Computed values

| crystal | symmetry | functional | remark | mean linear thermal expansion coefficient at 300 K [10⁻⁶/K] | mean Grüneisen parameter at 300 K |
|---|---|---|---|---|---|
| Cu₂As | #225 | PBEsol | doubtful: two programs disagree under PBEsol | 15.89 | 2.030 |